Simulation summary

Q: What does DFT (r2SCAN) give for NbTi₃S₆ in R3̄, no. 148?
A: The E above hull is 87 meV per atom, the atomization energy per atom is 5.32 eV atom⁻¹, the N(EF) is 0.49 per eV per atom, the unrenormalized Sommerfeld coefficient γ0 is 11.7 mJ/(mol K²) and the ρ is 3.93 g/cc.

Q: What does DFT (r2SCAN) give for PtV₂Nb in P4₂/mmc, no. 131?
A: The E above hull is 45 meV per atom, the atomization energy per atom is 5.80 eV atom⁻¹, the N(EF) is 0.87 per eV per atom, the unrenormalized Sommerfeld coefficient γ0 is 8.20 mJ/(mol K²), the ρ is 10.63 g/cc and the spin-orbit-corrected formation energy per atom is -0.444 eV atom⁻¹.